TiO2, Al migration by the interstitial mechanism, anatase, charge +3 / CCSD(T) embedded in RPA+ (remark: this method missed its lab check) / migration barrier (in all three dimensions) 1.08 eV
3C-silicon carbide, S_i migration, net charge 0 / RPA+ on HSE06's orbitals (remark: r2SCAN's barrier changed by +0.32 eV from the smaller supercell to the larger, so it may not be converged in the cell's size; this method missed its lab check) / migration barrier (in all three dimensions) 1.38 eV
tetragonal zirconia (P4_2/nmc, #137), F_i migration, singly negative / r2SCAN (remark: With this defect the whole of the smaller supercell can distort from the tetragonal structure, and fall in r2SCAN by 0.4 eV) / migration barrier (in all three dimensions) 1.34 eV
ordered ferroelectric Hf0.5Zr0.5O2, Fe_i migration, triply positive, unpaired electrons: 1 / RPA+ on r2SCAN's orbitals (remark: If the spin changes on the way, to 3 unpaired electrons, the barrier in r2SCAN in the smaller cell could be as low as 2.37 eV; If the spin changes on the way, to 5 unpaired electrons, the barrier in r2SCAN could be as low as 2.23 eV; If the spin changes on the way, to 5 unpaired electrons, the barrier in HSE06 could be as low as 2.06 eV; this method missed its lab check) / migration barrier (along [1 0 0]) 3.34 eV
zinc-blende gallium antimonide (F-43m, #216), Zr_i migration, singly positive, unpaired electrons: 3 / HSE06 (remark: If the spin changes on the way, to 1 unpaired electrons, the barrier in r2SCAN could be as low as 1.47 eV) / migration barrier (in all three dimensions) 2.02 eV
NaH, H migration by the vacancy mechanism, rock-salt, charge +1 / r2SCAN / migration barrier (one hop, over the shortest distance, 3.39 Å) 0.49 eV
InGaAs2, C migration by the interstitial mechanism, ordered zinc-blende, charge +2 / RPA+ on HSE06's orbitals (remark: The program warned of gap_may_close) / migration barrier (within the (0 0 1) plane) 0.89 eV
SiO2 (P3221), Cu migration by the interstitial mechanism, α-quartz, charge +1 / HSE06 / migration barrier (along [0 0 1]) 0.03 eV
WS2, Fe migration by the interstitial mechanism, bulk 2H, charge +1, unpaired electrons: 3 / CCSD(T) embedded in RPA+ (remark: The program warned of gap_may_close; The program warned of embedding_open_shell_cut and gap_may_close; this method missed its lab check) / migration barrier (within the (0 0 1) plane) 0.48 eV
tetragonal tin monoxide, Cl_i migration, singly negative / RPA+ on HSE06's orbitals (remark: this method missed its lab check) / migration barrier (within the (0 0 1) plane) 0.09 eV
corundum alumina, Ta_i migration, doubly positive, unpaired electrons: 1 / RPA+ on r2SCAN's orbitals (remark: this method missed its lab check) / migration barrier (along [0 0 1]) 2.99 eV
bixbyite scandium oxide (Ia-3, #206), migration of the B_Sc–V_Sc pair, triply negative / r2SCAN / migration barrier (in all three dimensions) 2.70 eV / top of the highest hop in which the guest moves 2.24 eV
Si2BAs (I-42d, #122), As vacancy hopping, path: the easiest / HSE06 on a learned potential's paths / migration barrier 2.84 eV
zinc-blende gallium arsenide, migration of the Se_As–V_As pair, doubly negative / RPA+ on r2SCAN's orbitals (remark: this method missed its lab check) / migration barrier (in all three dimensions) 3.05 eV
orthorhombic disilicon dinitride oxide (Cmc2_1, #36), Ti_i migration, doubly positive, unpaired electrons: 2 / r2SCAN / migration barrier (along [0 0 1]) 0.90 eV
In2O3, Ti migration by the vacancy mechanism, bixbyite, on In's site, paired with a vacancy of In, charge -2 / HSE06 (remark: The lowest form's or the saddle's largest moves, in the smaller cell and then in HSE06, add up to over 0.8 Å, so HSE06's value is less sure; r2SCAN's value in the smaller cell, where this and the later corrections are taken, differs from the larger cell's by 0.25 eV; this method missed its lab check) / migration barrier (in all three dimensions) 2.57 eV
ordered zinc-blende Si0.5Ge0.5, Li_i migration, singly positive / RPA+ on HSE06's orbitals / migration barrier (in all three dimensions) 0.57 eV
alabandite (manganese sulfide), Mn vacancy hopping, ion charge: 2, path: the easiest / HSE06 on a learned potential's paths / migration barrier 1.00 eV